Calculated properties

[DFT (r2SCAN)] Al2CoFeIr2V2 (#115): energy above hull = 43 meV/atom, cohesive energy = 5.64 eV/atom, states at Fermi level = 0.52 per eV per atom, unenhanced Sommerfeld coefficient = 9.76 mJ/(mol K²), density = 10.45 g/cm³, formation energy with spin-orbit coupling = -0.610 eV/atom
[DFT (r2SCAN)] YAu7Al5 (Imm2): energy above hull = 40 meV/atom, cohesive energy = 4.06 eV/atom, states at Fermi level = 0.23 per eV per atom, unenhanced Sommerfeld coefficient = 7.2 mJ/(mol K²), density = 11.73 g/cm³, formation energy with spin-orbit coupling = -0.536 eV/atom
[DFT (r2SCAN)] HfNb2Pd (#99): energy above hull = 103 meV/atom, cohesive energy = 6.07 eV/atom, states at Fermi level = 0.77 per eV per atom, unenhanced Sommerfeld coefficient = 7.24 mJ/(mol K²), density = 10.82 g/cm³, formation energy with spin-orbit coupling = -0.241 eV/atom
[DFT (r2SCAN)] AuGa3Pd4Sr2 (#115): energy above hull = 99 meV/atom, cohesive energy = 3.90 eV/atom, states at Fermi level = 0.46 per eV per atom, unenhanced Sommerfeld coefficient = 10.9 mJ/(mol K²), density = 8.25 g/cm³, formation energy with spin-orbit coupling = -0.701 eV/atom
[DFT (r2SCAN)] AlAuZr (#62): energy above hull = 0.0 meV/atom, cohesive energy = 4.92 eV/atom, states at Fermi level = 0.44 per eV per atom, unenhanced Sommerfeld coefficient = 3.12 mJ/(mol K²), density = 9.44 g/cm³, formation energy with spin-orbit coupling = -0.729 eV/atom
[DFT (r2SCAN)] Mg2IrAg (Fm-3m): energy above hull = 16 meV/atom, cohesive energy = 3.65 eV/atom, states at Fermi level = 0.33 per eV per atom, unenhanced Sommerfeld coefficient = 3.12 mJ/(mol K²), density = 9.04 g/cm³, formation energy with spin-orbit coupling = -0.274 eV/atom
[DFT (r2SCAN)] Fe9Nb2Sc (#166): energy above hull = 35 meV/atom, cohesive energy = 4.94 eV/atom, states at Fermi level = 0.56 per eV per atom, unenhanced Sommerfeld coefficient = 15.8 mJ/(mol K²), density = 7.46 g/cm³
[DFT (r2SCAN)] CuIn5Sr (#123): energy above hull = 71 meV/atom, cohesive energy = 2.77 eV/atom, states at Fermi level = 0.46 per eV per atom, unenhanced Sommerfeld coefficient = 7.49 mJ/(mol K²), density = 6.91 g/cm³
[DFT (r2SCAN)] NiAl (Pmmn): energy above hull = 69 meV/atom, cohesive energy = 4.73 eV/atom, states at Fermi level = 0.45 per eV per atom, unenhanced Sommerfeld coefficient = 2.14 mJ/(mol K²), density = 5.99 g/cm³ [lab value: NiAl (Pm-3m): density = 5.86 g/cm³]
[DFT (r2SCAN)] Ir2La3Mg3Pd (#189): energy above hull = 0.0 meV/atom, cohesive energy = 4.59 eV/atom, states at Fermi level = 0.59 per eV per atom, unenhanced Sommerfeld coefficient = 12.51 mJ/(mol K²), density = 7.91 g/cm³, formation energy with spin-orbit coupling = -0.651 eV/atom
[DFT (r2SCAN)] Ag4Al4La3 (#71): energy above hull = 55 meV/atom, cohesive energy = 3.79 eV/atom, states at Fermi level = 0.75 per eV per atom, unenhanced Sommerfeld coefficient = 19.5 mJ/(mol K²), density = 6.11 g/cm³
[DFT (r2SCAN)] FeMn4V3 (#123): energy above hull = 60 meV/atom, cohesive energy = 4.07 eV/atom, states at Fermi level = 0.67 per eV per atom, unenhanced Sommerfeld coefficient = 12.64 mJ/(mol K²), density = 6.81 g/cm³
[DFT (r2SCAN)] Au6ZnZr (#12): energy above hull = 45 meV/atom, cohesive energy = 3.77 eV/atom, states at Fermi level = 0.33 per eV per atom, unenhanced Sommerfeld coefficient = 6.24 mJ/(mol K²), density = 15.88 g/cm³, formation energy with spin-orbit coupling = -0.328 eV/atom
[DFT (r2SCAN)] FePd5Zn4 (P4/mmm): energy above hull = 14 meV/atom, cohesive energy = 3.59 eV/atom, states at Fermi level = 0.31 per eV per atom, unenhanced Sommerfeld coefficient = 7.3 mJ/(mol K²), density = 10.12 g/cm³
[DFT (r2SCAN)] Ce6Mg23Si (#225): energy above hull = 0.0 meV/atom, cohesive energy = 2.39 eV/atom, states at Fermi level = 0.66 per eV per atom, unenhanced Sommerfeld coefficient = 46.2 mJ/(mol K²), density = 3.06 g/cm³
[DFT (r2SCAN)] Y166 (YMn6Sn6) (#191): energy above hull = 4 meV/atom, cohesive energy = 3.50 eV/atom, states at Fermi level = 0.63 per eV per atom, unenhanced Sommerfeld coefficient = 19.5 mJ/(mol K²), density = 7.35 g/cm³, formation energy with spin-orbit coupling = -0.190 eV/atom